First-principles data

| formula | symmetry | theory | result |
|---|---|---|---|
| CrLiMn₃O₈ | P-1 | PET-OMat-S (machine-learned potential) | unit cell volume (Z = 1) 150.9 Å³; volume per atom 11.61 Å³ |
| alpha-BO₇PZn₃ | - | DFT-PBEsol | unit cell volume 526.6 Å³; number of formula units Z 4 |
| AuGaTe₂ | I-42d | PET-OMat-S+D3(BJ) (machine-learned potential) | unit cell volume 477.9 Å³; number of formula units Z 4 |
| cubic CdF₃K | - | DFT-PBE | unit cell volume (Z = 1) 89.34 Å³ |